First-principles data

Cd5S2Se3 (R3m)
functional: PET-OMAD-S (machine-learned potential)
unit cell volume (hexagonal axes): 802.0 Å³
number of atoms in the cell: 30
volume per atom: 26.73 Å³

wurtzite CuI
functional: GFN1-xTB (tight binding)
unit cell volume: 118.9 Å³
number of atoms in the cell: 4

Ba2LaAg5O6 (C2/m)
functional: MACE-MPA-0 (machine-learned potential)
unit cell volume (28 atoms): 492.9 Å³

half-Heusler BiCePd
functional: PET-OMat-S (machine-learned potential)
unit cell volume: 323.2 Å³
number of atoms in the cell: 12

AsNa₂PRb₄ (P-6m2)
functional: DFT-PBEsol
unit cell volume: 272.1 Å³
number of atoms in the cell: 8

AgCsHfTe₃ (P2₁/m)
functional: r²SCAN+rVV10
unit cell volume (12 atoms): 404.0 Å³
volume per atom: 33.67 Å³

InPbS (R-3m)
functional: rev-vdW-DF2
unit cell volume (hexagonal axes, 18 atoms): 525.0 Å³
volume per atom: 29.16 Å³

BaHf₄O₁₂Sr₃ (Pm)
functional: DFT-HSE06
unit cell volume: 278.0 Å³
number of atoms in the cell: 20
volume per atom: 13.90 Å³

ordered Sn₀.₅Ge₀.₅ (P6₃mc)
functional: DFT-PBE
unit cell volume (4 atoms): 119.8 Å³
volume per atom: 29.96 Å³

CaO₂ (Pna2₁)
functional: PET-OMat-S+D3(BJ) (machine-learned potential)
unit cell volume: 150.2 Å³
number of atoms in the cell: 12

AlLa₂O₆Ru (P4/mmm)
functional: MACE-MPA-0 (machine-learned potential)
unit cell volume (Z = 1): 118.9 Å³

BiIn₄La₃O₁₂ (Pm)
functional: DFT-PBEsol
unit cell volume: 277.7 Å³
number of atoms in the cell: 20
volume per atom: 13.88 Å³

AlIn₂Y₃ (Cmmm)
functional: DFT-r2SCAN
unit cell volume: 305.8 Å³
number of atoms in the cell: 12

AlPt₂Ti (P4/mmm)
functional: PET-MAD-S 1.6 (machine-learned potential)
unit cell volume: 59.26 Å³
number of atoms in the cell: 4
volume per atom: 14.81 Å³

Cs2WBr6 (Fm-3m)
functional: DFT-PBEsol
unit cell volume: 1175 Å³
number of formula units Z: 4

Bi2Sb2S3Te3 (Pm)
functional: PET-OMAD-S+D3(BJ) (machine-learned potential)
unit cell volume: 271.2 Å³
number of atoms in the cell: 10

YMn6Sn6 (P6/mmm)
functional: DFT-PBEsol
unit cell volume (13 atoms): 220.6 Å³
volume per atom: 16.97 Å³

Ba₂CaCrO₆ (P2₁/m)
functional: r²SCAN+U
unit cell volume: 338.0 Å³
number of atoms in the cell: 20

GaH₂K (Cmcm)
functional: MACE-MPA-0 (machine-learned potential)
unit cell volume (Z = 4): 299.0 Å³
volume per atom: 18.69 Å³

Ga₂PdYZn (I-4m2)
functional: DFT-PBEsol
unit cell volume (10 atoms): 177.0 Å³

Ba3Al2Si2 (Immm)
functional: MACE-MPA-0 (machine-learned potential)
unit cell volume (14 atoms): 438.8 Å³
volume per atom: 31.34 Å³

ordered Mg₀.₇₅Cd₀.₂₅O (Pmmm)
functional: PBEsol+D3
unit cell volume (8 atoms): 83.05 Å³

Cd₃Hg₂Te₆Zn (P3m1)
functional: DFT-PBEsol
unit cell volume (Z = 1): 398.7 Å³

Sn4SiCGe4 (P1)
functional: GFN1-xTB (tight binding)
unit cell volume (Z = 1): 231.6 Å³